Simulation summary

Crystal & Space group & Theory & Remark & Result \\
\hline
ordered Mg$_{0.5}$Zn$_{0.5}$SiAs$_{2}$ & I$\bar{4}$, no. 82 & r²SCAN & signs depend on the cell's orientation & lattice contribution to the linear electro-optic coefficient r$_{63}$ 0.42 pm/V; lattice contribution to the linear electro-optic coefficient r$_{41}$ 0.54 pm/V; lattice contribution to the linear electro-optic coefficient r$_{13}$ -0.04 pm/V; lattice contribution to the linear electro-optic coefficient r$_{51}$ 0.00 pm/V \\
Ag2GeSeS2 & Cmc21 & r²SCAN & signs depend on the cell's orientation & lattice contribution to the linear electro-optic coefficient r$_{33}$ -2.18 pm/V; lattice contribution to the linear electro-optic coefficient r$_{51}$ 2.79 pm/V; lattice contribution to the linear electro-optic coefficient r$_{13}$ 1.43 pm/V; lattice contribution to the linear electro-optic coefficient r$_{23}$ 1.15 pm/V; lattice contribution to the linear electro-optic coefficient r$_{42}$ 0.98 pm/V \\
Ga$_{2}$BaGeSe$_{6}$ & P1, no. 1 & r²SCAN and r²SCAN+rVV10 & signs depend on the cell's orientation & lattice contribution to the linear electro-optic coefficient r$_{11}$ -0.39 pm/V; lattice contribution to the linear electro-optic coefficient r$_{22}$ -1.15 pm/V; lattice contribution to the linear electro-optic coefficient r$_{12}$ -0.88 pm/V; lattice contribution to the linear electro-optic coefficient r$_{61}$ -0.60 pm/V; lattice contribution to the linear electro-optic coefficient r$_{43}$ 0.15 pm/V; lattice contribution to the linear electro-optic coefficient r$_{33}$ -1.28 pm/V \\
ZnAl4As4Se & R3m & r²SCAN & signs depend on the cell's orientation & lattice contribution to the linear electro-optic coefficient r$_{33}$ 0.76 pm/V; lattice contribution to the linear electro-optic coefficient r$_{22}$ -0.34 pm/V; lattice contribution to the linear electro-optic coefficient r$_{51}$ -0.19 pm/V; lattice contribution to the linear electro-optic coefficient r$_{13}$ -0.20 pm/V \\
Sr3La4O9 & Cc & r²SCAN & signs depend on the cell's orientation & lattice contribution to the linear electro-optic coefficient r$_{11}$ 2.95 pm/V; lattice contribution to the linear electro-optic coefficient r$_{13}$ -2.08 pm/V; lattice contribution to the linear electro-optic coefficient r$_{33}$ 1.36 pm/V; lattice contribution to the linear electro-optic coefficient r$_{31}$ -0.67 pm/V; lattice contribution to the linear electro-optic coefficient r$_{62}$ -0.46 pm/V; lattice contribution to the linear electro-optic coefficient r$_{21}$ -0.43 pm/V \\
half-Heusler CoVGe & - & r²SCAN & signs depend on the cell's orientation & lattice contribution to the linear electro-optic coefficient r$_{41}$ -0.85 pm/V \\
SrGa2Te4 & I422 & r²SCAN and r²SCAN+rVV10 & signs depend on the cell's orientation & lattice contribution to the linear electro-optic coefficient r$_{41}$ -0.50 pm/V \\